DFT results

r2SCAN meta-GGA run on Ba1 Mg2 Si2 (space group P2_1/m) finished: reflectance (450 nm) = 52 %, reflectance (550 nm) = 47 %, reflectance (633 nm) = 45 %, reflectance (650 nm) = 45 %